DFT results

crystal & symmetry & system & method & result \\
\hline
rhombohedral perovskite BiAlO$_3$ & - & - & AM05 & average ε$_∞$ 5.947; n$_∞$ (orientational average) 2.439; double refraction (n$_e$ − n$_o$) -0.079 \\
ScAl3C3 & P63/mmc & interstitial H & r²SCAN with HSE06 band edges & donor level (+1/0) above E$_v$ 0.74 eV; donor level (+1/0) below E$_c$ 0.00 eV \\